At the PBE level, Rb2ZrF6 (rubidium hexafluorozirconate) (space group P-3m1) shows a net moment per formula unit of 0.00 μB.
At the r2SCAN+U+rVV10 level, Ni2CoCl6 (space group C2/m) shows a net moment per formula unit of 0.00 μB.
According to r2SCAN, HfCoNiGa (space group F-43m) has a net moment per formula unit of 1.98 μB.
At the r2SCAN+rVV10 level, SnWO3 (space group P-1) shows a net moment per formula unit of 0.00 μB.
According to r2SCAN+rVV10, Rb2Ce2PaSe6 (space group C2/m) has a net moment per formula unit of 1.00 μB.
At the r2SCAN+rVV10 level, MgAlSb (space group P4/nmm) shows a net moment per formula unit of 0.00 μB.
According to r2SCAN, CsCuCdTe2 (space group I-4m2) has a net moment per formula unit of 0.00 μB.
At the PBEsol level, TaMn2 Laves phase (remark: the magnetic order is undecided) shows a net moment per formula unit of 0.00 μB.
According to r2SCAN, B5C38N5 (space group Cm) has a net moment per formula unit of 0.00 μB.
At the TASK level, UIr2Si2 (space group P4/nmm) (remark: not the ground state) shows a net moment per formula unit of 2.40 μB.
According to PBE, FePd (iron palladium) (space group R-3m) has a net moment per formula unit of 3.18 μB.
At the PBEsol level, MnNi5P (space group P4/mmm) shows a net moment per formula unit of 4.22 μB.
At the r2SCAN+U level, BiCuF5 (space group C2/c) shows a net moment per formula unit of 0.00 μB.
According to r2SCAN, ZrFe6Ge6 (space group P6/mmm) has a net moment per formula unit of 0.00 μB.
At the HSE06 level, BeMn3S4 (space group Cm) shows a net moment per formula unit of 0.00 μB.
At the r2SCAN+rVV10 level, K2Ti3Te4 (space group C2/m) (remark: the magnetic order is undecided) shows a net moment per formula unit of 0.00 μB.